compound  space group  method  result
CaNiCu₂  R3m  DFT-PBEsol  volume of the conventional unit cell (hexagonal axes) 204.7 Å³; number of formula units Z 3
C₂H₅Cu₂N₅O₅S  P2₁/c  r2SCAN+rVV10  unit-cell volume 751.2 Å³; number of atoms in the cell 80
Cu8GeS6  Pmn21  DFT-r2SCAN  unit cell volume 475.2 Å³; number of atoms in the cell 30; volume per atom 15.84 Å³
InGa₄Sb₅  R3m  r2SCAN+rVV10  unit-cell volume (hexagonal axes) 889.8 Å³; number of formula units Z 3